orthorhombic Cu2RbTaTe4 in Ama2, orthorhombic was studied in HSE06 hybrid DFT, where its calculated bandgap energy equals 1.78 eV.